According to r2SCAN with HSE06 band edges, a Hf-on-Ba antisite defect (HfBa) in HfBa$_3$F$_{10}$ (Cmcm) (site 4c at 0 0.11 0.25) has a transition level above valence band (+2/0) of 7.30 eV, a transition level below conduction band (+2/0) of 1.66 eV, a transition level above valence band (0/-1) of 8.11 eV, a transition level below conduction band (0/-1) of 0.84 eV and a transition level above valence band (-1/-2) of 8.60 eV.
At the GGA-PBEsol level, PtCo$_4$Ge$_4$ (I4/mmm) shows a volume of 13 Å³/atom.
According to r2SCAN with HSE06 band edges, F_O in orthorhombic BaNiO2 (Cmcm) has a transition level above valence band (+1/0) of 1.33 eV, a transition level below conduction band (+1/0) of 1.35 eV, a transition level above valence band (0/-1) of 1.46 eV and a transition level below conduction band (0/-1) of 1.22 eV.
According to GGA-PBEsol, In substituting for Ge (site 2 of 2) in HfGe3O8 (C2/m) (1 in 9) has a substitution energy of 2.3 eV.
At the r2SCAN+rVV10 level, a-ZTO (Sn:Zn = 80:20) (remark: a learned potential made the glass) shows a density of 6.489 g/cm³, a Young's modulus of 120.211 GPa, a mean coordination of the cations of 5.611, a mean bond length of 2.058 Å and a formation energy of -1.719 eV/atom.
At the GGA-PBEsol level, ZnRuLaB$_2$ (I$\bar{4}$m2) shows a resistivity times mean free path, ρλ (in the basal plane) of 9.250 10⁻¹⁶ Ω m², a resistivity times mean free path, ρλ (along c) of 13.93 10⁻¹⁶ Ω m², a Poisson's ratio (Hill average) of 0.270, a longitudinal speed of sound in a polycrystal of 5.320 km/s, a transverse speed of sound in a polycrystal of 2.985 km/s and an elastic Debye temperature of 405.1 K.
According to r²SCAN, CaMnFeC2 (I-4m2) has a plasma frequency of 3.75 eV, a rms Fermi velocity of 3.81 ×10⁵ m/s, a resistivity times mean free path of 14.8 ×10⁻¹⁶ Ω m², a lowest plasma frequency of 2.77 eV, a highest plasma frequency of 4.15 eV and a resistivity times mean free path along best axis of 11.9 ×10⁻¹⁶ Ω m².
According to r²SCAN, MgMnTi2O6 (R3) has a formation energy of -3.0 eV/atom.
At the GGA-PBEsol level, Al$_3$AgNiPt (P4mm) shows a lowest optical phonon at the zone centre (negative if imaginary) of 64.11 cm⁻¹.
According to r²SCAN, the (1 0 1) surface plane of IrLaSiN (P4/nmm) (top layer La, then Ir) has a tensile surface stress averaged over directions of -0.1 N/m.
At the r²SCAN level, V$_2$CAs (P6$_3$/mmc) shows a states at the Fermi level of 0.59 per eV per atom.
At the HSE level, La3BiCu2O8 (P4mm) shows a calculated band gap of 1.6 eV.
At the r²SCAN level, Na2SnZrSe4 (P2/m) shows a lattice constant a of 7.191 Å, a lattice constant b of 4.031 Å, a lattice constant c of 7.243 Å, a density of 4.762 g/cm³, a mean distance to the nearest neighbour of 2.818 Å and a β of the conventional cell of 108.3 °.
At the HSE level, interstitial In (In$_{i}$) diffusion in 4H-carborundum (1+ charge state) shows a migration barrier (within the (0 0 1) plane) of 3.33 eV.
According to r²SCAN, PtCo (P4/nmm) has a states at Fermi level with spin-orbit coupling of 0.91 per eV per atom and a cohesive energy with spin-orbit coupling of 4.95 eV/atom.
At the GFN1-xTB (tight binding) level, Ge$_3$Si$_2$C (I$\bar{4}$m2) shows a volume of 20 Å³/atom.
According to r²SCAN, InAgZr (P$\bar{6}$m2) has a reflectance (450 nm) of 44 %, a reflectance (550 nm) of 49 %, a reflectance (633 nm) of 56 % and a reflectance (650 nm) of 57 %.
According to r²SCAN, PbNbS2 (P63/mmc) has a calculated band gap with spin-orbit coupling of 0.00 eV.
According to r²SCAN, rutile tin(IV) oxide (+2% biaxial strain in the (100) plane) has a lowest optical phonon at the zone centre (negative if imaginary) of 133.2 cm⁻¹.
According to r²SCAN, SnPtSc (P$\bar{6}$2c) has a reflectance (450 nm) of 52 %, a reflectance (550 nm) of 52 %, a reflectance (633 nm) of 52 % and a reflectance (650 nm) of 53 %.
According to r²SCAN, ZnAu$_4$Mg$_2$Ba (R$\bar{3}$m) has an absorption of a small sphere in water (400 to 700 nm) of 14 μm²/μm³ and an absorption of a small sphere in water (700 to 1350 nm) of 3.6 μm²/μm³.
At the r²SCAN level, Pt$_3$IrLa$_2$As$_4$ (P$\bar{4}$m2) shows a mean Bader basin volume (La) of 20.9 Å³, a mean Bader basin volume (Ir) of 21.2 Å³, a mean Bader basin volume (Pt) of 21.3 Å³ and a mean Bader basin volume (As) of 17.2 Å³.
At the r²SCAN level, K$_2$CsAsO$_4$ (I$\bar{4}$2m) shows a calculated band gap of 4.2 eV.
According to r²SCAN, AlAg$_2$KF$_6$ (R$\bar{3}$) has an energy above hull of 25 meV/atom, a cohesive energy of 4.18 eV/atom and a density of 4.59 g/cm³.
According to r2SCAN+rVV10, La$_4$SBr$_5$ (C2/m) has a width of hyperbolic range of 0.14 eV and a mean interband ε2 from 800 to 2500 nm of 14.
At the r2SCAN+rVV10 level, HfSeS (P21/m) (at 300 K) shows a cubic forces at classical thermal displacements percent of harmonic of 17, a four phonon percent of heat carrying phonons scattering of 7 and a tunnelling percent of conductivity of 1.
According to r²SCAN, RuNb$_2$Zr$_2$ (I4/mmm) has a states at the Fermi level of 0.93 per eV per atom.
At the r2SCAN+rVV10 level, Pm-3m PrCd(110) on Fm-3m NaCl(110), fit 3 shows a shortest distance across of 3.02 Å and an interface dipole of 1.51 eV.
At the r2SCAN with spin–orbit coupling level, β′-Mg$_9$Si$_5$ (remark: The undoped crystal's own electrons and holes change the coefficient by 10 μV/K or more up to 10¹⁹ per cm³ at 300 K, up to 10¹⁹ at 600 K and up to 10²⁰ at 900 K, and the second set's often at heavier doping and lower temperature too. Those values, of which some even have their sign reversed, hang on the gap, and on giving electrons and holes the same relaxation time. r2SCAN usually makes a gap too narrow. HSE06 gives these bands a gap of 0.17 eV) shows a undoped Seebeck coefficient (300 K) of -40 μV/K, a undoped Seebeck coefficient (600 K) of -42 μV/K and a undoped Seebeck coefficient (900 K) of -24 μV/K.
At the r²SCAN level, Ir$_6$Ba$_7$O$_{19}$ (C2/m) shows an elastic constant (C46) of 1.8 GPa.
At the r2SCAN, harmonic level, Zr$_3$HfC$_2$ (P$\bar{3}$m1) shows a top of the phonon spectrum by r2SCAN of 586 cm⁻¹, a lowest phonon among the waves that double the cell (negative if imaginary) by r2SCAN of 32 cm⁻¹, a ratio of the lowest phonon gap's upper edge to its lower (1 if there is no gap) by r2SCAN of 1.89 and a harmonic heat capacity per volume at 298 K by r2SCAN of 1.995 MJ/(m³·K).
At the r²SCAN level, Sn$_2$Ga$_4$NiLa$_2$ (I4/mmm) shows a colour CIELAB (L*) of 82, a colour CIELAB (a*) of 3, a colour CIELAB (b*) of 3 and a colour CIELAB (C*) of 4.